Compound & Space group & Theory & Result \\
\hline
BiSr$_5$PO$_2$ & Cm & PBEsol & volume of the conventional unit cell (18 atoms) 488.8 Å³ \\
ZnMg$_3$O$_4$ & Imma & SevenNet-l3i5 (machine-learned potential) & volume of the conventional unit cell 313.4 Å³; number of formula units Z 4 \\
InCuMg$_2$ & Fm$\bar{3}$m & r2SCAN & volume of the conventional unit cell 298.2 Å³; number of atoms in the cell 16; volume per atom 18.64 Å³ \\
VTa$_3$O$_{10}$ & Pm & PET-MAD-S 1.6 (machine-learned potential) & volume of the conventional unit cell (14 atoms) 187.1 Å³ \\
In$_4$P$_3$As & P3m1 & r2SCAN+D3(BJ)-ATM & volume of the conventional unit cell 209.0 Å³; number of atoms in the cell 8 \\
B2 PtSc & Pm$\bar{3}$m & PET-OMat-S (machine-learned potential) & volume of the conventional unit cell 36.16 Å³; number of formula units Z 1 \\
Fe$_2$Na$_8$O$_7$ & P2$_1$/c & r2SCAN+U & volume of the conventional unit cell 906.4 Å³; number of formula units Z 4 \\
A7 Sb & - & BEEF-vdW & volume of the conventional unit cell (hexagonal axes) 201.3 Å³; number of atoms in the cell 6 \\